Calculated properties

When PbCl2-type barium bromide chloride in Pnma is calculated with r2SCAN+rVV10, the volume of the conventional unit cell (Z = 4) is 369.8 Å³.
We ran r2SCAN on SnOsBe in I4mm and found that its volume of the conventional unit cell (6 atoms) is 86.61 Å³.
When CuPtCa₂ in Amm2 is calculated with r2SCAN, the volume of the conventional unit cell (Z = 2) is 184.8 Å³.
We ran MACE-MPA-0 (machine-learned potential) on TaTiCN in P4/mmm and found that its volume of the conventional unit cell is 41.34 Å³, its number of atoms in the cell is 4 and its volume per atom is 10.34 Å³.
We ran r2SCAN on Ca₂K₃H₇ in I4/mmm and found that its volume of the conventional unit cell (Z = 2) is 450.7 Å³.
When AlGaAg₂S₄ in I4̄ is calculated with r2SCAN+rVV10, the volume of the conventional unit cell is 337.3 Å³ and the number of atoms in the cell is 16.
When ε-iron is calculated with PW91 (remark: doubtful), the volume of the conventional unit cell is 20.63 Å³, the number of atoms in the cell is 2 and the volume per atom is 10.32 Å³.
We ran r2SCAN on TlNi2SbTe2 in P63/mmc and found that its volume of the conventional unit cell is 279.4 Å³ and its number of atoms in the cell is 12.